{"formula": "Dy₂O₂(CN₂)", "sg": "P-3m1", "case": "(0001)-oriented surface, top layer O, then Dy", "xc": "DFT (r2SCAN)", "outward shift δz of outer O atoms with respect to mid-slab [Å]": 0.04}
{"formula": "YAlSi", "sg": "Cmcm", "case": "(010) surface, ending in half a plane of Al over Si", "xc": "DFT (r2SCAN)", "outward shift δz of outer Al atoms with respect to mid-slab [Å]": -0.34}
{"formula": "Cu2O", "sg": "Fd-3m", "case": "(111) surface, ending in half a plane of Cu over O", "xc": "DFT (r2SCAN)", "outward shift δz of outer Cu atoms with respect to mid-slab [Å]": -1.28}
{"formula": "V2W5", "sg": "C2/m", "case": "(31-1) surface, ending in V2W5 over V2W5", "xc": "DFT (r2SCAN)", "outward shift δz of outer W atoms with respect to mid-slab [Å]": -0.05, "outward shift δz of outer V atoms with respect to mid-slab [Å]": -0.07}